DFT results

When Sc4Cr2O9 (P-3c1) is calculated with r²SCAN+U, the shear modulus G is 93.2 GPa and the E is 242 GPa.
When C12H16Cl4N2Pd (C2/m) is calculated with r²SCAN+rVV10, the shear modulus G is 4.5 GPa, the E is 12.1 GPa, the negative ratio of transverse to axial strain is 0.36, the mass density is 1.85 g/cc, the bulk modulus is 13.0 GPa and the universal elastic anisotropy index is 15.
When ScMgGa2 (P4/mmm) is calculated with r2SCAN, the shear modulus G is 60.8 GPa, the E is 143 GPa, the negative ratio of transverse to axial strain is 0.18, the mass density is 4.83 g/cc, the bulk modulus is 73.9 GPa and the universal elastic anisotropy index is 0.08.
We ran r²SCAN+rVV10 on K3SbTe3 (P213) and found that its shear modulus G is 7.6 GPa, its E is 19.1 GPa, its negative ratio of transverse to axial strain is 0.26, its mass density is 3.78 g/cc, its bulk modulus is 13.2 GPa and its universal elastic anisotropy index is 0.05.
When C8H18N3S3V (P21) is calculated with r²SCAN+rVV10, the shear modulus G is 7.1 GPa, the E is 18.0 GPa, the negative ratio of transverse to axial strain is 0.27, the mass density is 1.62 g/cc, the bulk modulus is 12.7 GPa and the universal elastic anisotropy index is 2.3.
We ran r2SCAN on Ba3TiIrO7 (Cmcm) and found that its shear modulus G is 64 GPa and its E is 165 GPa.
We ran r2SCAN on Ni3Al2Si (P-3m1) and found that its shear modulus G is 78 GPa and its E is 207 GPa.
We ran r²SCAN+rVV10 on ZnS2O6F2 (P-3) and found that its shear modulus G is 18.7 GPa, its E is 44.7 GPa, its negative ratio of transverse to axial strain is 0.20, its mass density is 3.10 g/cc, its bulk modulus is 23.7 GPa and its universal elastic anisotropy index is 1.0.